Calculated properties

Formula; Symmetry; Method; Remark; Result
Mg3WO6; R-3; HSE06; -; magnetic moment per formula unit 0.00 μB
tetragonal FePd₅Sb; P4/mmm; HSE06; -; total spin moment 0.00 μB per formula unit
tetragonal MoBe₈Sn₄Si₃P₁₆; I4̄; r²SCAN; the magnetic order is undecided; total spin moment 2.00 μB per formula unit
tetragonal PrRuGe; P4/nmm; r²SCAN; 4f moments left out; net moment per formula unit 0.00 μB